formula, space group, system, method, remark, result, experimental value
monoclinic RbPaGeO₅, No. 15, -, r2SCAN shifted to the HSE06 gap, -, refractive index at long wavelengths 1.79; electronic permittivity 3.20; refractive index at 589 nm 1.82; birefringence at long wavelengths 0.056; birefringence at 589 nm 0.059; Abbe number 42, -
monoclinic Pb₂Mn₃(HPO₄)₂(PO₄)₂, No. 14, -, r2SCAN+U, -, mean Bader charge (Pb) 1.54 e; mean Bader charge (Mn) 1.61 e; mean Bader charge (H) 0.67 e; mean Bader charge (P) 3.87 e; mean Bader charge (O) -1.55 e, -
tetragonal Ge₃O₄, No. 135, H interstitial defect (Hᵢ), r2SCAN with HSE06 band edges, -, transition level above valence band (+1/-1) 1.92 eV; transition level below conduction band (+1/-1) 1.25 eV, -
orthorhombic Cr₂SeSCl₂, No. 25, -, r2SCAN+rVV10, -, "electrons per atom (filled shells, Cl 3p) 5.4; band centre from the valence band top (filled shells, Cl 3p) -3.14 eV", -
cubic IrRhZnGa, No. 216, -1.5% biaxial strain in the (110) plane, r²SCAN, -, lowest optical phonon at the zone centre (negative if imaginary) 163.6 cm⁻¹, -
monoclinic MnCr₂Se₃S, No. 8, at 600 K, r²SCAN, -, median speed (heat carriers along the best direction) 1.8 km/s; median lifetime (heat carriers along the best direction) 3.6 ps, -
Ag2ZnGeS4, Pmn21, holes, HSE06 + SOC, -, "highest power factor over relaxation time (with a coefficient of at least 100 microvolt per K, 300 K) 6.9 ×10¹⁰ W/(m K² s)", -
pyrochlore samarium stannate, -, at 300 K, r²SCAN, -, median free path (heat carriers) 87 nm; median speed (heat carriers) 3.4 km/s; median lifetime (heat carriers) 20 ps, -
cubic TbCu₄In, No. 216, -, r²SCAN, -, shear modulus 57.2 GPa; Young's modulus 147 GPa; Poisson ratio 0.29; density 9.48 g/cm³; hydrostatic bulk modulus 116 GPa; universal anisotropy index 0.15, -
Zr4W5Mo3, R-3m, (01-12) surface, r²SCAN, -, surface energy 3.07 J/m2, -
53B₂O₃-35Al₂O₃-12Y₂O₃ glass (mol%), -, -, r²SCAN, a learned potential made the glass, static dielectric constant 7.38, -
monoclinic Mg₅CdS₆, No. 12, -, DD-r2SCANH with spin-orbit coupling, -, excess of the least direct gap over the band gap by DD-r2SCANH 0.02 eV, -
tetragonal HfRuPtGa, No. 119, -, r²SCAN, -, plasma frequency 5.19 eV; rms Fermi velocity 8.52 ×10⁵ m/s; resistivity times mean free path 15.7 ×10⁻¹⁶ Ω m²; lowest plasma frequency 2.06 eV; highest plasma frequency 8.51 eV; resistivity times mean free path along best axis 5.91 ×10⁻¹⁶ Ω m², -
hexagonal HfMoP, No. 189, -, PBEsol + SOC, -, phonon-limited resistivity at 300 K 50.0 μΩ cm, -
tetragonal FeNiPt₂, No. 123, -, r²SCAN, -, "sizes of spin moments (with spin-orbit coupling, Fe) 3.47 μB; sizes of spin moments (with spin-orbit coupling, Ni) 0.96 μB; sizes of spin moments (with spin-orbit coupling, Pt) 0.43 μB; net spin moment (with spin-orbit coupling) 5.10 μB per formula unit", -
tetragonal SrRhIrAs₂, No. 119, -, r²SCAN, -, reflectance (450 nm) 39 %; reflectance (550 nm) 38 %; reflectance (633 nm) 43 %; reflectance (650 nm) 43 %, -
monoclinic BiPaSe₄, No. 10, -, HSE06, -, computed least direct gap 2.22 eV; computed band gap with spin-orbit coupling 1.81 eV; computed least direct gap with spin-orbit coupling 1.96 eV, -
SrLaPTe, R3m, (11-20) surface, r²SCAN, on (11−20), barrier to splitting gaseous H2 in r2SCAN 0 eV, -
monoclinic Ba₄SiGe₃, No. 8, +0.8% uniaxial strain along [010], r²SCAN, -, lattice constant a 10.14 Å; lattice constant b 8.617 Å; lattice constant c 6.534 Å; density 5.019 g/cm³; mean distance to the nearest neighbour 3.019 Å; shortest distance from Ge to its first shell of neighbours 2.577 Å, -
tetragonal Zr₄RhCu, No. 123, -, r²SCAN, -, interband ε2 (0.5 eV) 84; interband ε2 (0.75 eV) 60; interband ε2 (1 eV) 43; interband ε2 (1.25 eV) 36; interband ε2 (1.5 eV) 25; interband ε2 (2 eV) 28, -
half-Heusler LiInGe, -, -, r²SCAN, -, colour CIELAB (L*) 74; colour CIELAB (a*) 1; colour CIELAB (b*) 0.00; colour CIELAB (C*) 1, -
monoclinic MnNb₂S₆, No. 12, -, r2SCAN+rVV10, -, field gradient Vzz (Mn) 5.02 ×10²¹ V/m²; field gradient's asymmetry (Mn) 0.60; quadrupole coupling size (Mn) 40.0 MHz; highest NQR line (Mn) 11.3 MHz; field gradient Vzz (Nb) 2.87 ×10²¹ V/m²; field gradient's asymmetry (Nb) 0.42, -
Ba(110) on ZrSi(111) (FeB structure), -, -, r2SCAN+rVV10, -, work of separation 1.49 J/m²; work of adhesion (at most twice the metal's surface energy) 0.80 J/m²; contact angle 0 degrees; spacing 2.02 Å, -
ZrNF, P21/c, -, r²SCAN, -, density 5.43 g/cm³; energy above competing phases -100 meV/atom; cohesive energy 6.62 eV/atom, -
rhombohedral Y₆NpO₁₂, No. 148, -, r²SCAN, -, volume 14.0 Å³/atom, -
Pr3Si2S8Cl, C2/c, -, r²SCAN, -, density 3.84 g/cm³, "density = 3.972 g/cm³ (monoclinic, calculated from X-ray cell)"
monoclinic Cs₂K₂IrO₆, No. 12, -, r²SCAN, -, hole mass (along b) 7.5 m_e; hole mass (at 2° from a) 21 m_e, -
Si2Te, Cmcm, at 300 K, r2SCAN+rVV10, -, lattice thermal conductivity (a) 25 W/(m K); lattice thermal conductivity (b) 1.3 W/(m K); lattice thermal conductivity (c) 16 W/(m K), -
GaTi3O8, P-1, -, r2SCAN+U, -, volume 10.3 Å³/atom, -
kagome iron germanide, -, "+3% biaxial strain in the (10-10) plane, other dimensions held", PBEsol+DMFT, -, largest lasting moment of a d shell in the paramagnet 1.582 μB; largest instantaneous moment of a d shell 2.199 μB, -
rhombohedral chromic oxide, No. 167, "neutral missing Cr atom (VCr), Cr-rich", r2SCAN+U, -, change of net moment 0.0 μB, -
tetragonal Ta₆GeBi, No. 129, -, r²SCAN, -, volume 19.4 Å³/atom, -